Tl₂MoI₄Cl₂ in P1̄ was studied in r²SCAN+U+rVV10, where its formation energy per atom equals -0.72 eV per atom.

ordered LiGaSe₁.₇₅Te₀.₂₅ in P3m1 was studied in rev-vdW-DF2, where its formation energy per atom equals -0.52 eV per atom.

NbIrCuAl in F4̄3m was studied in HSE06 (remark: doubtful: it includes the strain energy of another functional's geometry), where its formation energy per atom equals -0.65 eV per atom.

Within PET-MAD-S 1.6 (machine-learned potential), Ca₂LuAgTe₄ in P2/m is found to have a formation energy per atom of -1.42 eV per atom.

ordered K₁.₅Na₀.₅AuAs in Pm was studied in PBEsol, where its formation energy per atom equals -0.46 eV per atom.

Within r²SCAN, Ca₃Zn₂P₄ in C2/m is found to have a formation energy per atom of -1.02 eV per atom.

HfNi₆Zn in P6̄m2 was studied in MACE-MPA-0 (machine-learned potential), where its formation energy per atom equals -0.28 eV per atom.

TaW₃ in Immm was studied in r²SCAN, where its formation energy per atom equals -0.09 eV per atom.

CuTaWO₇ in P1 was studied in r²SCAN+rVV10, where its formation energy per atom equals -2.17 eV per atom.

ordered In₀.₅Ga₀.₅Bi in P3m1 was studied in HSE06, where its formation energy per atom equals -0.02 eV per atom.

Within r²SCAN, CaN2 in I4/mmm is found to have a formation energy per atom of -0.65 eV per atom.

ordered Cd₀.₇₅Zn₀.₂₅S in I4̄2m was studied in r²SCAN, where its formation energy per atom equals -0.84 eV per atom.